r²SCAN gives LaPt2Ga (Pnma) a cell volume V of 317.4 Å³, a number of atoms in the cell of 16 and a volume per atom of 19.84 Å³.
r2SCAN+rVV10 predicts that TlTaW2Se6 (P-62m) has a cell volume V (Z = 1) of 247.0 Å³.
PET-OMat-S+D3(BJ) (machine-learned potential) predicts that C5FeO5 (C2/c) has a cell volume V (44 atoms) of 693.6 Å³ and a volume per atom of 15.76 Å³.
r2SCANh predicts that FeB-type LaSi has a cell volume V (Z = 4) of 206.6 Å³.